DFT results

formula  symmetry  method  plasma energy [eV]  √⟨v_F²⟩ [×10⁵ m/s]  ρ_0λ product [×10⁻¹⁶ Ω m²]  lowest plasma frequency ω_p [eV]  plasma frequency along the direction where it is highest [eV]  ρλ along the most favorable axis [×10⁻¹⁶ Ω m²]
Sr3Zn8In3  Immm  r2SCAN  4.26  6.14  18.0  3.70  5.07  12.7
Ti3Ni4Ge2Si2  Immm  r2SCAN  1.25  2.69  95.6  0.79  1.47  72.1
TiZn3  P6_3/mmc  r2SCAN  3.72  4.01  16.1  3.70  3.73  13.7
SrGa  Cmcm  r2SCAN  2.72  3.24  23.3  2.32  3.19  17.2
SrIrIn6  P4/mmm  r2SCAN  4.93  8.60  18.0  4.41  5.17  15.9
Ca2Mg2NiAs3  P6_3/mmc  r2SCAN  2.33  3.76  40.9  0.27  2.85  27.5
BaSbAs  Amm2  r²SCAN+rVV10  2.72  5.58  41.0  0.82  3.80  24.9
Hf3ZrMn2  P4/mmm  r2SCAN  3.09  3.03  16.9  2.34  3.40  13.8